DFT results

According to r²SCAN+rVV10, potassium molybdate (K2MoO4) [#12] has a conventional cell volume (28 atoms) of 492.2 Å³.

According to r2SCAN, TiVN2 [P63/mmc] has a unit-cell volume of 72.96 Å³ and a number of atoms in the cell of 8.

According to r2SCAN, LaNi5Zn7 [Imm2] has a unit cell volume of 361.1 Å³, a number of formula units Z of 2 and a volume per atom of 13.89 Å³.

At the r2SCAN level, Cs2KGaF6 [#225] shows a volume of the conventional unit cell (Z = 4) of 723.8 Å³.

At the PBEsol level, Ta2Nb7 [#12] shows a unit-cell volume (18 atoms) of 316.0 Å³ and a volume per atom of 17.56 Å³.

According to LDA, HgIn2PbCl4 [#12] has a unit cell volume of 422.7 Å³, a number of formula units Z of 2 and a volume per atom of 26.42 Å³.

At the BEEF-vdW level, InGaBi2 [#156] shows a cell volume (4 atoms) of 152.6 Å³ and a volume per atom of 38.14 Å³.

At the PBEsol level, Cs2PtI3F3 [Fmm2] shows a volume of the unit cell of 1171 Å³, a number of formula units Z of 4 and a volume per atom of 32.52 Å³.

At the PET-MAD (a learned potential that was trained on r²SCAN), at its own relaxed structure and not DFT's level, dolomite (calcium magnesium carbonate) shows a volume of the unit cell (hexagonal axes, Z = 3) of 319.5 Å³ and a volume per atom of 10.65 Å³.

According to PBE, SnSiGe2 [#115] has a volume of the unit cell of 102.8 Å³, a number of formula units Z of 1 and a volume per atom of 25.70 Å³.

According to r2SCAN, BaLa7Mg5Nb3O24 [P1] has a volume of the conventional unit cell (Z = 1) of 509.6 Å³ and a volume per atom of 12.74 Å³.

According to PBE, iron palladium (FePd) [#221] (remark: not the ground state) has a cell volume of 28.41 Å³, a number of atoms in the cell of 2 and a volume per atom of 14.20 Å³.